According to DFT-r2SCAN, LaFe2GeP (space group I4mm) has a normalized volume derivative of the magnetic moment, (V/M)(dM/dV) of 1.00 and a hydrostatic bulk modulus of 81.6 GPa.
At the WC level, ordered SrHg1.5Zn0.5Ga2 (space group P-4m2, #115) (remark: doubtful: it includes the strain energy of another functional's geometry) shows a formation enthalpy of -0.6 eV per atom.
At the DFT-r2SCAN level, Ra2HfSnO6 (space group Fm-3m, #225) shows a mean atomic volume of 15 Å³/atom.
At the DFT-HSE06 level, LiCd2InS4 (space group Cm) shows a mean atomic volume of 24 Å³/atom.
At the HSE06+SOC level, electrons in BaZnPF (space group P4/nmm) shows a S at carrier concentration 1e+18 cm⁻³ and T = 300 K of -375 μV K⁻¹, a S at carrier concentration 1e+19 cm⁻³ and T = 300 K of -189 μV K⁻¹ and a S at carrier concentration 1e+20 cm⁻³ and T = 300 K of -55 μV K⁻¹.
At the HSE06+SOC level, holes in Ca3AsCl3 (space group Pm-3m, #221) shows a peak τ-scaled power factor σS²/τ at 600 K under the constraint abs(S) ≥ 100 μV K⁻¹ of 17 ×10¹⁰ W/(m K² s).
At the DFT-r2SCAN level, LaSb5O12 (space group R-3m, #166) shows a principal EFG component Vzz at the La site of 0.40 ×10²¹ V/m², an EFG asymmetry (La) of 0.00, a magnitude of the La quadrupole coupling constant of 1.97 MHz and a highest La NQR frequency of 0.422 MHz.
At the r2SCAN+rVV10 level, the (01-18) surface of Sb8Se3 (space group R-3m) (remark: perhaps lowered by a distortion) shows an E_surf of 0.5 J m⁻².
According to r2SCAN with HSE06 band edges, the P vacancy in CdGaPS (space group R3m, #160) (in the growth that favours it most) (remark: further charges may be stable) has an E_f(q = -3, EF = E_VBM) of 8.51 eV.
At the PET-OMAD-S (machine-learned potential) level, InAlO3 (space group R3m, #160) shows a minimum optical phonon frequency ω_min at the Γ point (imaginary modes negative) of 180.9 cm⁻¹, a directionally averaged lattice thermal conductivity κL at 300 K of 26.80 W/(m K), a 300 K lattice thermal conductivity (LTC) transverse to the c axis of 28.94 W/(m K), a c-axis κ_lat at 300 K of 22.54 W/(m K) and an isotopically pure lattice thermal conductivity κ_pure at 300 K, averaged over x, y and z of 26.85 W/(m K).
According to DFT-r2SCAN, anti-ThCr2Si2-type Er2BiO2 has a hyperbolic spectral bandwidth Δ(ħω) of 2.02 eV and a mean imaginary part of the interband dielectric function from 800 to 2500 nm of 2.3.
According to DFT-r2SCAN, YCd2NbO6 (space group R3, #146) has a minimum optical phonon frequency ω_min at the Γ point (imaginary modes negative) of 79.94 cm⁻¹, an average ε∞ of 4.753, an isotropically averaged refractive index n(λ → ∞) of 2.180 and a linear birefringence (e-ray index minus o-ray index) of -0.074.